First-principles data

Formula & Symmetry & Method & Electrons per atom (filled shells, Ba 5p) & Band centre from the Fermi level (filled shells, Ba 5p) [eV] & Electrons per atom (filled shells, Ga 4s) & Band centre from the Fermi level (filled shells, Ga 4s) [eV] & Electrons per atom (filled shells, Ga 4p) & Band centre from the Fermi level (filled shells, Ga 4p) [eV] \\
\hline
cubic Ba$_{6}$Ga$_{2}$NF & Fm-3m, no. 225 & r²SCAN+rVV10 & 6.0 & -14.08 & 1.7 & -5.16 & 3.2 & -0.58 \\